Simulation summary

r²SCAN+rVV10 gives HfP2Se7 (space group C2/m) a net moment of 0.00 μB/formula unit.
r²SCAN+rVV10 predicts that orthorhombic CuZn5S5I (space group Pmc21, #26) has a net magnetic moment of 0.00 μB/formula unit.
DFT (r2SCAN) gives Mg2AlTaN4 (space group Pmn21) a magnetic moment of 0.00 μB per formula unit.
r²SCAN+rVV10 predicts that monoclinic Hf3O7 (space group C2/m, #12) (remark: the magnetic order is undecided) has a total magnetic moment of 0.25 μB per formula unit.